Calculated properties

## Sr on CdSe(10-10)
r²SCAN results
interface energy: -4.40 J/m²

## NaPdGaO4 (space group Imma, #74)
r²SCAN results
volume: 11.6 Å³/atom

## In2Se3-oct on SnS
r2SCAN+rVV10 results
remark: unreliable, as it has next to no gap
binding energy: 17.8 meV/Å²
spacing: 3.29 Å
interface dipole: 0.736 eV

## CoPdPt2 (space group R-3m, #166)
r2SCAN + spin-orbit coupling results
orbital moments (spins along c, Co): 0.102 μB

## Mo2Se3S (space group P-6m2, #187), at 600 K
r2SCAN+rVV10 results
median speed (heat carriers along the worst direction): 1.5 km/s
median lifetime (heat carriers along the worst direction): 89 ps

## Fr2UCl6 (space group P-3m1)
r2SCAN+U results
other spins edge below the valence band top: 1.56 eV
other spins edge above the conduction band bottom: 0.92 eV

## Sc2Ni3Si4 (space group Cmce, #64)
r²SCAN results
field gradient Vzz (Sc): 2.57 ×10²¹ V/m²
field gradient's asymmetry (Sc): 0.83
quadrupole coupling size (Sc): 13.7 MHz
highest NQR line (Sc): 2.71 MHz

## Ba3Al2S6 (space group C2/c, #15)
r2SCAN+rVV10 results
mean Bader basin volume (Ba): 27.2 Å³
mean Bader basin volume (Al): 5.0 Å³
mean Bader basin volume (S): 33.7 Å³

## Pd3B on BP(001)
r²SCAN results
interface energy: 0.58 J/m²

## Ir3RuSe8 (space group R-3, #148)
LDA results
remark: doubtful: it includes the strain energy of another functional's geometry
energy of formation: -0.26 eV/atom

## MnFeTe4 (space group C2/m, #12)
r2SCAN+rVV10 results
electrons per atom (filled shells, Te 5p): 4.4
band centre from the Fermi level (filled shells, Te 5p): -3.10 eV

## LiCaTmF6 (space group P42nm, #102), Ca_Tm
r2SCAN with HSE06 band edges results
remark: further charges may be stable
emission width at 300 K (electron capture at charge 0): 0.84 eV